DFT (r2SCAN) run on Ag3SeF in #14 finished: electron effective mass = 0.17 electron masses
rVV10 run on Ga8Se5S3 in #156 finished: electron effective mass = 0.11 electron masses
revTPSS run on GaAl4As5 in #82 (remark: doubtful) finished: electron effective mass = 0.31 electron masses
r2SCAN+rVV10 run on AlSe in #194 finished: electron effective mass = 0.49 electron masses
DFT-PBEsol run on Ca4AsS2Cl in #139 (remark: doubtful) finished: electron effective mass = 0.40 electron masses
hybrid DFT (HSE06) run on In4GeP2S in #121 finished: electron effective mass = 0.07 electron masses
r2SCAN+rVV10 run on ZrSeS in #156 finished: electron effective mass = 0.68 electron masses
r2SCAN+rVV10 run on CsKAgP in #11 finished: electron effective mass = 0.39 electron masses
r2SCAN+U+rVV10 run on RbAgFe2Br8 in #147 finished: electron effective mass = 17.00 electron masses
r2SCAN+U run on Ag2NiCl4 in #65 finished: electron effective mass = 5.80 electron masses
DFT (r2SCAN) run on Ag3WO3F3 in #146 finished: electron effective mass = 0.65 electron masses
DFT (r2SCAN) run on EuCN2 in #62 finished: electron effective mass = 0.73 electron masses